Formula & Symmetry & Method & Remark & Result \\
\hline
Ca3BeCdAs2S2 & R-3m & r²SCAN+rVV10 & - & volume of the conventional unit cell (hexagonal axes, 54 atoms) 1176 Å³ \\
SrCaSCl2 & P2/m & HSE06+D3(BJ) & - & unit-cell volume (Z = 2) 265.1 Å³; volume per atom 26.51 Å³ \\
K2ZnGeCl6 & R3 & DFT-PBEsol & doubtful: two programs disagree under PBEsol & conventional cell volume (hexagonal axes, 30 atoms) 928.1 Å³; volume per atom 30.94 Å³ \\
PrN & Fm-3m & DFT-PBEsol & - & cell volume V (8 atoms) 123.1 Å³ \\
CdNbO3 & R-3 & MACE-MPA-0 (machine-learned potential) & - & volume of the conventional unit cell (hexagonal axes) 472.6 Å³; number of atoms in the cell 30 \\
Bi2SeS2 & Pnma & r²SCAN+rVV10 & - & unit cell volume (20 atoms) 522.8 Å³ \\
GeCl2 & C2/c & rev-vdW-DF2 & - & unit cell volume (Z = 4) 336.6 Å³ \\
Sn3Sb2Se3Te3 & C2/m & DFT-r2SCAN & - & cell volume V (22 atoms) 661.1 Å³ \\
MgHg2S2Se & I4mm & PET-OMAD-S (machine-learned potential) & - & unit cell volume 246.2 Å³; number of formula units Z 2 \\
PtSeTe & P3m1 & PBE+D3(BJ) & - & unit cell volume 65.32 Å³; number of formula units Z 1; volume per atom 21.77 Å³ \\
BiTeI & P3m1 & DFT (LDA) & - & unit cell volume (3 atoms) 107.0 Å³ \\
Cs5F4Cl & C2/m & DFT-PBEsol & - & volume of the conventional unit cell 582.2 Å³; number of formula units Z 2 \\
Zn3SeS2 & Fdd2 & r²SCAN+rVV10 & - & cell volume 1951 Å³; number of formula units Z 16 \\
Ti2S & P-3m1 & DFT (LDA) & - & volume of the unit cell 45.75 Å³; number of formula units Z 1 \\
In2Ga2PAs3 & R3m & DFT (LDA) & - & cell volume (hexagonal axes) 581.8 Å³; number of formula units Z 3 \\
Pd2Ga2Al & P-3m1 & GAM & - & unit cell volume 84.40 Å³; number of atoms in the cell 5; volume per atom 16.88 Å³ \\
In3Al2N2As3 & R3m & DFT-PBEsol & - & volume of the unit cell (hexagonal axes) 615.9 Å³; number of formula units Z 3 \\
Pt2TiTeSe5 & Cm & optPBE-vdW & doubtful: it relaxed to a cell whose proportions differ from the given one's by over 8% & unit cell volume (Z = 2) 438.5 Å³ \\
Pb5CdSn2S8 & Cm & DFT-PBEsol & - & volume of the conventional unit cell (Z = 2) 780.2 Å³ \\
rocksalt AgF & Fm-3m & DFT-HSE06 & - & volume of the conventional unit cell 125.0 Å³; number of formula units Z 4 \\
Ba3Pb2Si2 & Immm & PET-OMat-S (machine-learned potential) & - & volume of the unit cell (Z = 2) 501.9 Å³; volume per atom 35.85 Å³ \\
Bi2TeSe2 & Pnma & r²SCAN+rVV10 & - & cell volume 609.2 Å³; number of formula units Z 4 \\
InGa5BSb7 & R3m & r²SCAN+rVV10+SOC & - & unit cell volume (hexagonal axes, 42 atoms) 1167 Å³ \\
TaC & P63/mmc & DFT-PBEsol & - & conventional cell volume 87.28 Å³; number of atoms in the cell 8 \\